Calculated properties

Task: estimate the hybrid DFT (HSE06) result for BaCaSn intermetallic in Pnma.
Answer: magnetic moment per formula unit 0.00 μB

Task: estimate the hybrid DFT (HSE06) result for Zn2Ta2VO8 (zinc tantalum vanadium oxide) in C2/c.
Answer: net magnetic moment 0.00 μB per formula unit

Q: What does DFT (r2SCAN) give for HgGa2Te2 in P-6m2?
A: The net moment per formula unit is 0.00 μB.

Q: What does r2SCAN+rVV10 give for BaMg3Te4 in I-42m?
A: The net magnetic moment is 0.00 μB/formula unit.

Q: What does DFT (r2SCAN) give for Y7Co2S2 (yttrium cobalt sulfide) in Imm2?
A: The total magnetic moment per formula unit is 0.00 Bohr magnetons.

Q: What does DFT (r2SCAN) give for Ru2Nb2O5 in P21/m?
A: The magnetic moment is 0.00 μB per formula unit.

Q: What does r2SCAN+U give for Li2CuFeF6 (lithium copper iron fluoride) in P1?
A: The total magnetic moment is 0.00 μB/formula unit.

Task: estimate the DFT (r2SCAN) result for LaNiHg2 in Cmcm.
Answer: total magnetic moment 0.00 μB per formula unit

Task: estimate the SOGGA11 result for CoPd2Ni intermetallic in R3m (remark: another spin order may be lower).
Answer: total magnetic moment 3.04 μB per formula unit

Q: What does DFT (r2SCAN) give for Co5ZnAl4 intermetallic in P4/mmm?
A: The magnetic moment per formula unit is 0.00 μB.

Q: What does LDA+U give for ilmenite-type MnSnO3 in R-3?
A: The total magnetic moment is 0.00 μB per formula unit.

Q: What does DFT (r2SCAN) give for V3Fe2Al2 in R-3m?
A: The net moment is 0.00 μB/formula unit.

Q: What does DFT (PBE) give for W4MnSi in P4/mcc (remark: another spin order may be lower)?
A: The total magnetic moment is 0.82 μB per formula unit.

Q: What does DFT (r2SCAN) give for Cs2K2Se (cesium potassium selenide) in R-3m?
A: The magnetic moment is 0.00 μB per formula unit.

Task: estimate the DFT (PBEsol) result for CrTaC2 (chromium tantalum carbide) in P4/mmm (remark: another spin order may be lower).
Answer: magnetic moment 1.97 μB/formula unit

Task: estimate the r2SCAN+rVV10 result for YMgI5 in P2/m.
Answer: magnetic moment 0.00 μB/formula unit

Q: What does DFT (r2SCAN) give for MnGeVO4 in I212121?
A: The total magnetic moment per formula unit is 0.01 μB.

Task: estimate the DFT (r2SCAN) result for Ni2V8O15 (nickel vanadium oxide) in C2/c.
Answer: net magnetic moment 10.0 μB/formula unit

Q: What does DFT (r2SCAN) give for MnIrZn4 in Cmcm?
A: The net magnetic moment is 0.00 μB per formula unit.

Q: What does PBE+D3 give for Magnéli phase tetravanadium heptoxide?
A: The total magnetic moment is 6.00 μB/formula unit.

Task: estimate the DFT (PBEsol) result for MnCo2 intermetallic in Fd-3m.
Answer: total magnetic moment per formula unit 6.67 μB

Task: estimate the mTASK result for HoH3O3 in P63/m (remark: other calculations of this phase find no net moment).
Answer: net moment per formula unit 4.00 μB

Q: What does r2SCAN+rVV10 give for YRuClO6 in Pc?
A: The total magnetic moment is 0.78 μB per formula unit.

Task: estimate the DFT (PBE) result for LaPtGe (lanthanum platinum germanide) in I4_1md.
Answer: magnetic moment per formula unit 0.00 μB

Task: estimate the DFT (r2SCAN) result for CaGeN in R-3m.
Answer: total spin moment per formula unit 0.00 μB

Task: estimate the r2SCAN+rVV10 result for ZrBrCl in P-3m1.
Answer: total magnetic moment 0.00 μB per formula unit

Task: estimate the DFT (r2SCAN) result for YScAu intermetallic in Pnma.
Answer: magnetic moment 0.00 μB per formula unit

Q: What does r2SCAN+U give for FeSn2SbO8 in P2?
A: The magnetic moment is 0.00 μB/formula unit.

Q: What does hybrid DFT (HSE06) give for Lu2ZnZrO6 (lutetium zinc zirconium oxide) in Cmc2_1?
A: The total spin moment is 0.00 μB per formula unit.

Q: What does r2SCAN+rVV10 give for thortveitite-type cadmium pyroarsenate?
A: The net moment per formula unit is 0.00 μB.

Q: What does r2SCAN+rVV10 give for EuCl2 (europium(II) chloride) in P-62m?
A: The magnetic moment is 7.00 μB per formula unit.

Task: estimate the DFT (r2SCAN) result for CrMoF6 (chromium molybdenum fluoride) in R-3.
Answer: magnetic moment 0.00 μB per formula unit